Calculated properties

* Fe7Ti4O18 in P3: r²SCAN+U stabilization energy of the most stable spin configuration found, collinear or not, relative to the trial's own configuration 16.5 meV per magnetic atom, non-collinear energy gain ΔE at fixed cell and atomic positions 14.1 meV per magnetic atom, energy lowering from the most stable collinear to a non-collinear spin structure 16.5 meV per magnetic atom, energy of the FM state above the lowest magnetic order (collinear or noncollinear) 220 meV per magnetic atom